Calculated properties

## Ga2MgTe4 (I-4)
r2SCAN+rVV10 and r2SCAN results
electron polaron coupling constant α: 0.460
E_b (electron polaron): 12 meV
electron effective mass including polaronic renormalisation: 0.42 m_0
α_h: 0.693
E_b (hole polaron): 18 meV

## VY3C2N2 (P63/mmc), double counting: fixed, bands: r2scan, kelvin: 600
r2SCAN+DMFT at 600 K with a fixed double counting, paramagnetic results
E_g (DMFT, paramagnetic): 0.0 eV
mass enhancement m*/m from DFT+DMFT: 1.21
Sommerfeld constant per formula unit calculated within DMFT: 6.0 mJ/(mol K²)
largest persistent on-site moment along one axis in the paramagnetic DMFT solution: 0.20 μB
largest equal-time local moment ⟨m_z²⟩^(1/2) from dynamical mean-field theory (DMFT): 1.75 μB

## MnCuNa2F8 (C2/m)
r2SCAN+U results
B/G: 2.69
speed of longitudinal sound waves: 4.47 km s⁻¹
shear wave velocity: 2.23 km s⁻¹
average sound velocity: 2.50 km s⁻¹
T_Debye: 320 K
glass limit of κ_lat: 0.92 W/(m·K)

## Sn2Rh (Cmce)
r²SCAN results
mean density of states in a window of roughly ±0.4 eV centred on E_F: 0.348 states/eV per atom